Simulation summary

Within DFT-r2SCAN, Sr2Ag3Al in Cm, No. 8 is found to have a bandwidth of hyperbolic dispersion of 0.00 eV and a mean ε2 over 800–2500 nm (interband only, no Drude term) of 43.

Tl2GeTeO6 in R3, No. 146 was studied in r2SCAN+rVV10, where its mean Tl Bader volume equals 30.6 Å3, its mean Ge Bader volume equals 6.2 Å3, its mean Te Bader volume equals 8.7 Å3 and its mean O Bader volume equals 14.1 Å3.

NaBa4Pu3O12 in C2/m, No. 12 was studied in r2SCAN shifted to the HSE06 gap, where its calculated E_onset − Eg equals 0.28 eV, its optical absorption edge at 10 μm⁻¹ (direct transitions only) equals 3.32 eV, its 589 nm absorption coefficient due to k-conserving transitions equals 0.00 per μm and its theoretical maximum power conversion efficiency of a 0.5 μm thick solar cell from direct absorption equals 5.0 %.

RbFe(SO4)2 in P-3, No. 147 was studied in r2SCAN+U shifted to the HSE06 gap, where its optical absorption edge at 1 μm⁻¹ (direct transitions only) equals 3.84 eV, its calculated E_onset − Eg equals 0.11 eV, its optical absorption edge at 10 μm⁻¹ (direct transitions only) equals 3.91 eV, its 589 nm absorption coefficient due to k-conserving transitions equals 0.00 per μm and its theoretical maximum power conversion efficiency of a 0.5 μm thick solar cell from direct absorption equals 0.2 %.

RbTi2Br6 in C2/m, No. 12 was studied in r2SCAN+U+rVV10, where its net magnetic moment μ equals 0.33 μB/atom.

Sc2P3N7 in P-421m, No. 113 was studied in DFT-r2SCAN, where its C11 equals 421 GPa, its C12 equals 157 GPa, its C13 equals 67.0 GPa, its C33 equals 364 GPa, its C44 equals 77.9 GPa and its C66 equals 169 GPa.

Within DFT-r2SCAN, TiSn9O20 in C2/m, No. 12 is found to have an E_form of -2.00 eV/atom.

Within DFT-r2SCAN, Y5Ru in C2/m, No. 12 is found to have a mean atomic volume of 28.9 A^3/atom.

Within rVV10, a sheet of CoTeI in Pmmn, No. 59 (1-layer) is found to have an E_form of -0.19 eV/atom.

Sr_Ca in SrCaNF in R3m, No. 160 was studied in DD-RSH-CAM, where its transition level (0/-2) above Ev equals 3.32 eV and its transition level (0/-2) below Ec equals 0.39 eV.

Mn3MoN4 in I-42m (elements: metals) was studied in DFT-r2SCAN, where its E_form of the lowest-energy stoichiometric antisite pair equals 2.24 eV.

C10H10Br2N2O3 in P-1, No. 2 was studied in r2SCAN+rVV10, where its B/G equals 2.94, its longitudinal wave velocity equals 2.90 km s⁻¹, its transverse speed of sound equals 1.40 km s⁻¹, its mean sound velocity vm equals 1.57 km s⁻¹, its TD equals 212 K and its amorphous limit of the lattice thermal conductivity equals 0.65 W/m·K.

Sc2Te3 in R-3c was studied in MACE-MPA-0 (machine-learned potential), where its polycrystalline shear modulus in the Voigt-Reuss-Hill approximation equals 21.08 GPa, its E_Hill equals 54.73 GPa, its C11 equals 67.40 GPa, its C12 equals 28.26 GPa, its C13 equals 35.14 GPa and its C33 equals 76.72 GPa.

Within DFT-r2SCAN, Y2Pt9Sb in P4/mmm, No. 123 is found to have an interband imaginary permittivity ε″ at 0.5 eV of 34, an interband imaginary permittivity ε″ at 0.75 eV of 34, an interband imaginary permittivity ε″ at 1 eV of 34, an interband imaginary permittivity ε″ at 1.25 eV of 29, an interband imaginary permittivity ε″ at 1.5 eV of 28 and an interband imaginary permittivity ε″ at 2 eV of 25.

Within r2SCAN+rVV10, C20H19F in P-1, No. 2 is found to have an EFG Vzz (F) of 26.9 ×10²¹ V/m² and an EFG asymmetry parameter η at the F site of 0.16.

K2GeP2 in Ibam, No. 72 was studied in AMSET without the carriers' screening of phonons (r2SCAN's bands fitted to HSE06's, with spin-orbit coupling), where its μp at 900 K from AMSET equals 1 cm²/Vs, its AMSET-calculated p-type power factor maximized over carrier concentration at 900 K equals 3.4 μW/(cm K²), its p-type Seebeck coefficient S (10¹⁹ cm⁻³, 900 K, AMSET) equals 537 uV/K, its peak p-type ZT at 900 K with an assumed lattice thermal conductivity equals 0.27, its AMSET hole mobility along the second-best axis at 900 K equals 0.0 cm²/Vs and its Fröhlich scattering rate for holes in the pristine material at 900 K equals 765.0 per ps.